DFT results

Q: What does MACE-MPA-0 (machine-learned potential) give for rhombohedral In3 P5 Sc2 in R-3m?
A: The shear modulus (Hill average) is 33.03 GPa, the Young's modulus (Hill average) is 87.84 GPa, the elastic constant C11 is 138.3 GPa, the elastic constant C12 is 60.52 GPa, the elastic constant C13 is 59.97 GPa and the elastic constant C33 is 135.3 GPa.

Q: What does optPBE-vdW give for trigonal Cs6 O1 S1 Te1 in P3m1?
A: The shear modulus (Hill average) is 6.65 GPa, the Young's modulus (Hill average) is 17.36 GPa, the highest zone-centre vibration of the computed cell is 224.3 cm⁻¹, the Poisson's ratio (Hill average) is 0.306, the longitudinal speed of sound in a polycrystal is 2.322 km/s and the transverse speed of sound in a polycrystal is 1.228 km/s.

Task: estimate the PET-MAD-S 1.6 (machine-learned potential) result for tetragonal Bi1 V1 Zn1 in I4/mmm.
Answer: shear modulus (Hill average) 46.19 GPa, Young's modulus (Hill average) 117.6 GPa, elastic constant C11 157.1 GPa, elastic constant C12 81.23 GPa, elastic constant C13 46.87 GPa and elastic constant C33 126.4 GPa

Q: What does PET-MAD-S 1.6 (machine-learned potential) give for tetragonal Ba1 Ge2 Pt1 Sn1 in I4mm?
A: The shear modulus (Hill average) is 34.58 GPa, the Young's modulus (Hill average) is 89.60 GPa, the elastic constant C11 is 119.6 GPa, the elastic constant C12 is 56.35 GPa, the elastic constant C13 is 47.84 GPa and the elastic constant C33 is 114.5 GPa.

Task: estimate the SevenNet-l3i5 (machine-learned potential) result for monoclinic Ge2 N4 O1 S1 Si2 in Cm (1/1 superlattice).
Answer: shear modulus (Hill average) 61.29 GPa, Young's modulus (Hill average) 150.9 GPa, highest zone-centre vibration of the computed cell 896.7 cm⁻¹, Poisson's ratio (Hill average) 0.231, longitudinal speed of sound in a polycrystal 6.967 km/s and transverse speed of sound in a polycrystal 4.120 km/s

Q: What does MACE-MPA-0 (machine-learned potential) give for orthorhombic Ag2 Fe1 S4 V1 in Amm2 (remark: not the ground state; doubtful)?
A: The shear modulus (Hill average) is 8.61 GPa, the Young's modulus (Hill average) is 24.46 GPa, the highest zone-centre vibration of the computed cell is 328.5 cm⁻¹, the Poisson's ratio (Hill average) is 0.420, the longitudinal speed of sound in a polycrystal is 3.797 km/s and the transverse speed of sound in a polycrystal is 1.409 km/s.

Task: estimate the MACE-MPA-0 (machine-learned potential) result for hexagonal O3 Pt1 Sr1 in P6322.
Answer: shear modulus (Hill average) 37.14 GPa, Young's modulus (Hill average) 97.12 GPa, elastic constant C11 113.3 GPa, elastic constant C12 65.88 GPa, elastic constant C13 45.82 GPa and elastic constant C33 238.7 GPa

Q: What does PET-MAD-S 1.6 (machine-learned potential) give for tetragonal Cu1 In1 Ru1 in P4/nmm?
A: The shear modulus (Hill average) is 59.68 GPa, the Young's modulus (Hill average) is 156.6 GPa, the elastic constant C11 is 242.0 GPa, the elastic constant C12 is 101.4 GPa, the elastic constant C13 is 116.8 GPa and the elastic constant C33 is 141.5 GPa.

Task: estimate the MACE-MPA-0 (machine-learned potential) result for tetragonal Ni1 O2 Y1 in P4/mmm (lattice fixed to that of LaNiO2).
Answer: shear modulus (Hill average) 48.14 GPa, Young's modulus (Hill average) 109.6 GPa, elastic constant C11 136.1 GPa, elastic constant C12 65.14 GPa, elastic constant C13 -12.45 GPa and elastic constant C33 120.0 GPa

Task: estimate the DFT (LDA) result for cubic Ge1 Li1 Nb1 Ru1 in F-43m (lattice fixed to that of LiNbRuSi).
Answer: shear modulus (Hill average) 94.34 GPa, Young's modulus (Hill average) 247.6 GPa, elastic constant C11 294.0 GPa, elastic constant C12 182.7 GPa and elastic constant C44 134.4 GPa

Task: estimate the PET-OMAD-S (machine-learned potential) result for monoclinic Ag1 Ca2 Cu1 S4 in C2/m.
Answer: shear modulus (Hill average) 21.10 GPa, Young's modulus (Hill average) 55.88 GPa, Poisson's ratio (Hill average) 0.324, longitudinal speed of sound in a polycrystal 4.577 km/s, transverse speed of sound in a polycrystal 2.334 km/s and elastic Debye temperature 285.2 K

Task: estimate the DFT (PBEsol) result for monoclinic As2 Ga2 In1 Sb1 in Cm.
Answer: shear modulus (Hill average) 32.47 GPa, Young's modulus (Hill average) 82.04 GPa, Poisson's ratio (Hill average) 0.263, Vickers hardness (empirical estimate) 4.903 GPa, longitudinal speed of sound in a polycrystal 4.279 km/s and transverse speed of sound in a polycrystal 2.425 km/s

Q: What does PET-OMat-S (machine-learned potential) give for trigonal C1 N1 Nb1 Zr1 in P3m1?
A: The shear modulus (Hill average) is 127.7 GPa, the Young's modulus (Hill average) is 326.3 GPa, the elastic constant C11 is 446.8 GPa, the elastic constant C12 is 141.1 GPa, the elastic constant C13 is 132.9 GPa and the elastic constant C33 is 497.6 GPa.

Q: What does PET-OMat-S (machine-learned potential) give for RbNaBa2P2 in P-4m2?
A: The shear modulus (Hill average) is 7.99 GPa, the Young's modulus (Hill average) is 21.74 GPa, the elastic constant C11 is 37.20 GPa, the elastic constant C12 is 26.68 GPa, the elastic constant C13 is 14.34 GPa and the elastic constant C33 is 48.31 GPa.

Task: estimate the MACE-MPA-0 (machine-learned potential) result for VFe2NiPt in P2/m (1 + 1 superlattice).
Answer: shear modulus (Hill average) 77.04 GPa, Young's modulus (Hill average) 202.0 GPa, Poisson's ratio (Hill average) 0.311, longitudinal speed of sound in a polycrystal 5.070 km/s, transverse speed of sound in a polycrystal 2.655 km/s and elastic Debye temperature 379.4 K

Task: estimate the PET-OMAD-S (machine-learned potential) result for tetragonal Cd3 In1 Pt4 in I4/mmm.
Answer: shear modulus (Hill average) 51.76 GPa, Young's modulus (Hill average) 139.8 GPa, elastic constant C11 206.4 GPa, elastic constant C12 121.2 GPa, elastic constant C13 136.3 GPa and elastic constant C33 206.9 GPa

Q: What does PET-OMat-S (machine-learned potential) give for rhombohedral Ir1 Rb1 S2 in R3m?
A: The shear modulus (Hill average) is 37.88 GPa, the Young's modulus (Hill average) is 95.73 GPa, the elastic constant C11 is 145.3 GPa, the elastic constant C12 is 44.30 GPa, the elastic constant C13 is 35.58 GPa and the elastic constant C33 is 98.29 GPa.

Task: estimate the DFT (PBEsol) result for Cd2Zn2STe3 in Amm2.
Answer: shear modulus (Hill average) 18.83 GPa, Young's modulus (Hill average) 50.10 GPa, Poisson's ratio (Hill average) 0.331, longitudinal speed of sound in a polycrystal 3.640 km/s, transverse speed of sound in a polycrystal 1.831 km/s and elastic Debye temperature 200.2 K

Task: estimate the PET-OMat-S (machine-learned potential) result for cubic palladium diphosphide (PdP2) in Pa-3 (lattice fixed to that of NiP2).
Answer: shear modulus (Hill average) 111.4 GPa, Young's modulus (Hill average) 297.0 GPa, elastic constant C11 513.7 GPa, elastic constant C12 188.8 GPa, elastic constant C44 86.15 GPa and Poisson's ratio (Hill average) 0.333

Q: What does PET-OMat-S (machine-learned potential) give for orthorhombic Co1 Ni4 in Immm?
A: The shear modulus (Hill average) is 96.79 GPa, the Young's modulus (Hill average) is 249.7 GPa, the Poisson's ratio (Hill average) is 0.290, the longitudinal speed of sound in a polycrystal is 6.013 km/s, the transverse speed of sound in a polycrystal is 3.269 km/s and the elastic Debye temperature is 491.7 K.

Task: estimate the DFT (PBEsol) result for NaAlAsH in P63mc.
Answer: shear modulus (Hill average) 25.13 GPa, Young's modulus (Hill average) 61.48 GPa, elastic constant C11 98.32 GPa, elastic constant C12 30.26 GPa and elastic constant C13 17.26 GPa

Q: What does SevenNet-0 (machine-learned potential) give for trigonal As2 La1 Mg1 Ni2 in P-3m1?
A: The shear modulus (Hill average) is 32.44 GPa, the Young's modulus (Hill average) is 87.94 GPa, the elastic constant C11 is 177.9 GPa, the elastic constant C12 is 110.3 GPa, the elastic constant C13 is 76.03 GPa and the elastic constant C33 is 100.2 GPa.

Q: What does PET-OMat-S (machine-learned potential) give for CoNi12Au3 in P4/mmm?
A: The shear modulus (Hill average) is 73.26 GPa, the Young's modulus (Hill average) is 194.5 GPa, the elastic constant C11 is 248.3 GPa, the elastic constant C12 is 158.2 GPa, the elastic constant C13 is 156.8 GPa and the elastic constant C33 is 248.5 GPa.

Q: What does PET-MAD-S 1.6 (machine-learned potential) give for tetragonal Ag1 Cs2 F5 in P4/mmm?
A: The shear modulus (Hill average) is 8.83 GPa, the Young's modulus (Hill average) is 23.01 GPa, the elastic constant C11 is 30.00 GPa, the elastic constant C12 is 6.38 GPa, the elastic constant C13 is 17.45 GPa and the elastic constant C33 is 43.64 GPa.